Formula	Space group	Functional	Unit cell volume [Å³]	Number of formula units Z
monoclinic NiCu$_{2}$Zn	#12	DFT (r2SCAN)	92.40	2